## Pt6La4O19 (I23)
r2SCAN results
mean Bader basin volume (La): 18.5 Å³
mean Bader basin volume (Pt): 11.7 Å³
mean Bader basin volume (O): 12.0 Å³

## Lu2CaO4 (Pnma)
r2SCAN results
mean Bader basin volume (Ca): 11.9 Å³
mean Bader basin volume (Lu): 11.7 Å³
mean Bader basin volume (O): 14.2 Å³

## La2OSe2 (Ibam)
r2SCAN results
mean Bader basin volume (La): 20.9 Å³
mean Bader basin volume (O): 12.6 Å³
mean Bader basin volume (Se): 34.0 Å³

## Zr2AlGe (P21/m)
r2SCAN results
mean Bader basin volume (Zr): 16.7 Å³
mean Bader basin volume (Al): 18.0 Å³
mean Bader basin volume (Ge): 25.6 Å³